Within DFT-r2SCAN, RbCuBeSe₂ (space group I4̄m2) is found to have an enthalpy of formation of -0.8 eV/atom. Within DFT-r2SCAN, CoRh2Zn (space group P4/mmm) is found to have an enthalpy of formation of -0.2 eV/atom. Within r²SCAN+rVV10, Cs2CaI4 (space group I4/mmm) is found to have an enthalpy of formation of -1.8 eV/atom. VNb₂N₃ (space group P6̄m2) was studied in DFT-r2SCAN, where its enthalpy of formation equals -1.3 eV/atom.